Compound	Space group	Theory	Result
Cu7AuIn4	No. 10	r2SCAN meta-GGA	cell volume (Z = 1) 182.7 Å³
Cd2Hg2ZnSe2S3	No. 8	r2SCAN meta-GGA	conventional cell volume 513.6 Å³; number of atoms in the cell 20
Na2AgAsO4	I-4	r²SCAN+D3(BJ)	unit-cell volume 218.3 Å³; number of atoms in the cell 16; volume per atom 13.65 Å³
InAl11	No. 38	DFT (PBEsol)	cell volume 410.0 Å³; number of formula units Z 2
CaCu5-type YCu5	No. 191	r2SCAN meta-GGA	volume of the unit cell 87.24 Å³; number of atoms in the cell 6; volume per atom 14.54 Å³
AuNi2InSn4	No. 164	HSE12	conventional cell volume 163.5 Å³; number of formula units Z 1; volume per atom 20.43 Å³
Li3WO3N	No. 7	r2SCAN meta-GGA	cell volume V (Z = 2) 146.9 Å³
Cu2Mg13O16	No. 12	r²SCAN+U+rVV10	unit cell volume 592.7 Å³; number of atoms in the cell 62